Computed values

| crystal | space group | system | theory | remark | result |
|---|---|---|---|---|---|
| Mg14ZnNiO16 | P4/mmm | at 600 K | r2SCAN+U | - | single-grain lattice thermal conductivity κl (a axis, 100 nm grain) 7.4 W/(m K); lattice thermal conductivity along the b axis within a single 100 nm grain 7.4 W/(m K); lattice thermal conductivity κL of an individual 100 nm crystallite along the c axis 7.9 W/(m K) |
| Fm-3m Fe3Al(111) on R3m MoS2(0001) | - | - | r2SCAN+rVV10 | - | minimum atom–atom distance between film and substrate 2.21 Å; interface dipole -1.02 eV |
| FeInHf₂O₆ | Ibca | - | r2SCAN+U | the magnetic order is undecided | largest atomic magnetic moment 3.43 μ_B; μ0M 0.00 T; Fermi-level spin polarization magnitude 0.00 %; FM stabilisation energy against the most favourable competing order -2 meV per magnetic atom |
| BaHg2Zn2S5 | P2221 | - | r2SCAN+rVV10 | - | calculated E_gap 1.4 eV |
| Pd₂CuAg (103) | P4/mmm | - | r2SCAN+rVV10 | - | surface energy σ 1.8 J m⁻² |
| Au4Ag | I4/mmm | neutral Ag-on-Au antisite (next to 4 Ag and 8 Au), 25-atom cell | HSE06 hybrid DFT | - | density of electronic states g(E) within roughly 0.4 eV on either side of the Fermi level 0.216 states/eV per atom |
| FeB-type HfSi | Pnma | - | r2SCAN meta-GGA | - | density of electronic states g(E) within roughly 0.4 eV on either side of the Fermi level 0.255 states/eV per atom |
| Be₂HgZnS₄ (010) | Cm | 5.5 Å slab | HSEsol | - | surface ionization potential 6.6 eV |
| LaMgTe₂ | Amm2 | - | r2SCAN+rVV10 | - | mean atoms-in-molecules (AIM) charge on La 1.53 e; mean atoms-in-molecules (AIM) charge on Mg 1.33 e; mean atoms-in-molecules (AIM) charge on Te -1.43 e |
| MnCrO₄ | Cmcm | - | r2SCAN+U | - | phonon cut-off frequency ν_max 974 cm^-1; highest long-wavelength LO phonon frequency ωLO 974 cm^-1; average phonon frequency 393 cm^-1; Debye temperature ΘD based on the mean phonon frequency ⟨ω⟩ 754 K; largest phonon DOS gap 346 cm^-1; zero-point energy correction 73.1 meV atom⁻¹ |
| Hf₃Fe₂Rh | P4/mmm | - | r2SCAN meta-GGA | - | μ_Fe 1.30 μ_B |
| Ca₈PtIn₂ | C2/m | - | r2SCAN meta-GGA | - | electronic density of states N(EF) with SO coupling 0.72 per eV per atom |
| CsCl2 | C2/m | - | GGA-PBEsol | - | ρ 2.997 g/cc; mean nearest-neighbor separation 2.754 Å; c lattice constant 10.70 Å; lattice angle β of the conventional cell 107.8 degrees; Cl-site bond distance averaged over the first neighbor shell 2.430 Å |
| Pb(111)/HfO₂(101) (tetragonal zirconia structure) | - | - | r2SCAN+rVV10 with HSE06 band edges | - | electron Schottky barrier 1.91 eV |
| YAu | Cmcm | - | r2SCAN meta-GGA | - | imaginary part of the interband dielectric function at 0.5 eV 69; imaginary part of the interband dielectric function at 0.75 eV 52; imaginary part of the interband dielectric function at 1 eV 41; imaginary part of the interband dielectric function at 1.25 eV 33; imaginary part of the interband dielectric function at 1.5 eV 20; imaginary part of the interband dielectric function at 2 eV 12 |
| MnGa₂I₆Cl₂ | C2/m | - | r2SCAN+U+rVV10 shifted to the HSE06 gap | - | RI at 589 nm (close to the ab-plane normal) 2.02; b-axis refractive index at 589 nm 2.14; index of refraction at 10° to the a-axis for a wavelength of 589 nm 2.18 |